DFT results

SevenNet-0 (machine-learned potential) gives GdPd2Si in Pnma a volume of the conventional unit cell of 290.9 Å³ and a number of formula units Z of 4.

DFT-r2SCAN predicts that PaU2Se3S3 in P-62m has a cell volume V of 200.2 Å³, a number of formula units Z of 1 and a volume per atom of 22.24 Å³.

vdW-DF-cx predicts that CsCaHCl2 in P4/mmm has a conventional cell volume (5 atoms) of 134.0 Å³.

GFN1-xTB (tight binding) predicts that Ga4BP5 in I-4 has a unit cell volume of 401.9 Å³ and a number of atoms in the cell of 20.

SevenNet-l3i5 (machine-learned potential) predicts that Sn in Imma (remark: doubtful) has a volume of the unit cell of 114.8 Å³ and a number of atoms in the cell of 4.

AM05 predicts that Ag2LiZn in P4/mmm has a volume of the conventional unit cell (4 atoms) of 59.31 Å³.

DFT-PBEsol gives AgPSe in Pnma a volume of the conventional unit cell of 264.1 Å³ and a number of formula units Z of 4.

PET-OMat-S (machine-learned potential) gives La2NiIr in Cm a unit-cell volume (8 atoms) of 229.0 Å³ and a volume per atom of 28.62 Å³.

DFT-r2SCAN predicts that Ti5Fe4Ni in P4/mmm has a conventional cell volume of 131.2 Å³, a number of formula units Z of 1 and a volume per atom of 13.12 Å³.

DFT-r2SCAN gives GaIn2BSb4 in Pm a unit cell volume of 231.9 Å³ and a number of formula units Z of 1.

DFT-r2SCAN predicts that Cd2MgSTe2 in P3m1 has a volume of the conventional unit cell (Z = 1) of 187.6 Å³.

DFT-PBEsol predicts that TiVO4 in Pnc2 has a cell volume (12 atoms) of 118.3 Å³.